First-principles data

We ran HSE06+BSE on AlCl₆La (space group C2, #5) (remark: doubtful) and found that its E_B of the lowest-lying direct exciton is 1.775 eV, its first bright exciton energy E_X is 4.344 eV and its n_BSE(589 nm) is 1.854.
We ran HSE06+BSE on HfLu₂O₅ (space group C2/c, #15) (remark: doubtful) and found that its E_B of the lowest-lying direct exciton is 0.570 eV and its n_BSE(589 nm) is 2.056.